First-principles data

With r2SCAN meta-GGA, we obtain for HfGeO$_4$ (hafnium germanate) (I4$_1$/a, tetragonal) a calculated band gap volume deformation potential of -5.72 eV, a bandgap shift per unit pressure of 24.3 meV per GPa and a calculated dE_g^dir/d ln V of -5.35 eV.